Calculated properties

When Hf2 N4 Sc3 (C2/m, #12) is calculated with DFT (r2SCAN), the unit cell volume (18 atoms) is 230.4 Å³.
When Al1 La2 Ru1 (Fm-3m, #225) is calculated with DFT (PBEsol), the cell volume (16 atoms) is 380.5 Å³ and the volume per atom is 23.78 Å³.
We ran hybrid DFT (HSE06) on scheelite-type strontium molybdate and found that its cell volume V is 354.7 Å³ and its number of formula units Z is 4.
When Ag1 Li1 S1 (Cmcm, #63) is calculated with PET-MAD-S 1.6 (machine-learned potential), the unit cell volume is 229.4 Å³, the number of atoms in the cell is 12 and the volume per atom is 19.11 Å³.
When Ag1 Zn4 (C2/m, #12) is calculated with DFT (PBEsol), the unit cell volume is 145.0 Å³ and the number of atoms in the cell is 10.
When Al4 Co1 Cu2 Ta1 (P4/mmm, #123) is calculated with DFT (LDA), the conventional cell volume (Z = 1) is 105.3 Å³.
When B2 Bi1 Ga1 O6 (C2, #5) is calculated with DFT (r2SCAN), the unit cell volume is 264.2 Å³ and the number of formula units Z is 2.
When Fe2CoPd2Ni (Amm2) is calculated with DFT (PBE), the conventional cell volume is 154.3 Å³ and the number of formula units Z is 2.
We ran PET-MAD-S 1.6 (machine-learned potential) on P1 Sr1 (P-62m, #189) and found that its unit cell volume (12 atoms) is 341.6 Å³.
When Dy1 Li1 Rh1 Sb1 (F-43m, #216) is calculated with DFT (r2SCAN), the cell volume V (16 atoms) is 287.5 Å³ and the volume per atom is 17.97 Å³.
We ran DFT (PBEsol) on Ca2MgTl3 (P-3m1) and found that its unit cell volume (Z = 1) is 157.8 Å³.
We ran r²SCAN+rVV10 on Cl6 Os1 Re1 (P-31m, #162) and found that its unit-cell volume is 185.6 Å³, its number of atoms in the cell is 8 and its volume per atom is 23.20 Å³.
When La4 Se3 Sn1 (I4/mmm, #139) is calculated with OFR2, the cell volume V is 469.1 Å³ and the number of formula units Z is 2.
We ran PET-OMat-S (machine-learned potential) on Mo2 Nb1 Pt8 V1 (Fmmm, #69) and found that its conventional cell volume is 738.8 Å³ and its number of formula units Z is 4.
We ran r²SCAN+rVV10 on Al3 Ga4 N1 P6 (R3m, #160) and found that its unit cell volume (hexagonal axes) is 789.0 Å³ and its number of atoms in the cell is 42.
When La3Lu5Pd4 (P4/mmm) is calculated with DFT (r2SCAN), the unit cell volume is 297.0 Å³ and the number of formula units Z is 1.
We ran DFT (r2SCAN) on C3 Hf5 V1 (C2/m, #12) and found that its volume of the unit cell is 557.6 Å³ and its number of atoms in the cell is 36.
When Bi1 Ca1 Li1 (P6_3mc, #186) is calculated with DFT (LDA), the unit cell volume (6 atoms) is 181.4 Å³.
When Co1 Ir1 (R-3m, #166) is calculated with PET-OMat-S (machine-learned potential), the cell volume V (hexagonal axes) is 156.2 Å³ and the number of formula units Z is 6.
When Ca7 Sr1 (P-6m2, #187) is calculated with DFT (PBEsol), the unit cell volume is 336.6 Å³, the number of formula units Z is 1 and the volume per atom is 42.08 Å³.
We ran PET-OMat-S (machine-learned potential) on Br1 Cl2 Li3 (I4/mmm, #139) and found that its unit cell volume (Z = 2) is 220.8 Å³ and its volume per atom is 18.40 Å³.
When As1 Bi1 La1 Lu1 (R3m, #160) is calculated with DFT (PBEsol), the unit cell volume (hexagonal axes, 12 atoms) is 340.6 Å³ and the volume per atom is 28.38 Å³.
When Be1 P1 Rb1 (Cmcm, #63) is calculated with r²SCAN+rVV10, the volume of the unit cell is 337.3 Å³ and the number of formula units Z is 4.
We ran DFT (r2SCAN) on Ga1 Ti3 (I4/mmm, #139) and found that its cell volume V is 131.0 Å³, its number of atoms in the cell is 8 and its volume per atom is 16.38 Å³.